compound  symmetry  system  method  result  experiment
VFeBi  P6₃/mmc  -  PET-OMat-S (machine-learned potential)  atomic volume 16.5 Å³/atom  -
Y2Te3  Cmcm  -  optB86b-vdW  magnetic moment per atom 0.00 μ_B/atom  -
TaN2F4  P-1  +3% uniaxial strain along [001]  rVV10  lowest ω_opt(Γ) (< 0 if imaginary) 23.55 1/cm  -
ordered ZnTe₀.₇₅Se₀.₂₅  P4̄3m  -  r2SCAN with spin–orbit coupling  spin-orbit split-off energy 0.77 eV; valence-band spin splitting Δ_v 0.00 meV; spin-orbit-induced spin splitting in the conduction band 0.00 meV  -
CaN  C2/m  -  DFT-r2SCAN  compression modulus 56 GPa  -
Fe2Pd3Pt4  C2/m  -  DFT-r2SCAN  Fe 3d orbital occupancy per atom 6.4; iron 3d band centre (filled states only, Fermi level at zero) -3.89 eV; Pd 4d orbital occupancy per atom 9.3; palladium 4d band centre (filled states only, Fermi level at zero) -3.02 eV; Pt 5d orbital occupancy per atom 9.0; platinum 5d band centre (filled states only, Fermi level at zero) -3.37 eV  -
ordered Na₀.₆Li₀.₄I  Imm2  -  DFT-PBEsol  Debye characteristic temperature from elastic data 131.0 K  -
HfSnGe₂O₇  C2  -  DFT-r2SCAN  barrier height for polarisation switching, upper bound 461 meV per atom; ideal polarisation reversal field (upper limit) 119 MV/cm; energy difference ΔE (non-polar reference minus polar structure) 461 meV per atom  -
CdVO₃Cl(100) slab  Pnma  -  HSE06, as a correction to r2SCAN+rVV10  surface ionisation energy calculated with HSE06 9.54 eV; surface electron affinity (EA) from the HSE06 hybrid functional 5.46 eV  -
C₅H₄ClN₃O₂  Pnma  -  r2SCAN+rVV10  V_zz(Cl) 34.1 ×10²¹ V/m²; electric field gradient asymmetry η at the chlorine nucleus 0.16; magnitude of the Cl quadrupole coupling constant 67.4 MHz; highest-frequency Cl NQR line 33.9 MHz  -
La₂Rh₄Bi₃  Cmce  -  DFT-r2SCAN  CIE 1976 lightness 75; redness (a*) 2; CIELAB b* 0.00; C* value in CIELAB color space 2  -
KMnPO₄  P1̄  -  r2SCAN+U  E_above_hull 0.0 meV per atom; density 2.99 g/cm³  KMnPO4 (phase not stated): density = 3.2 g/cm³ (single crystal, 293 K)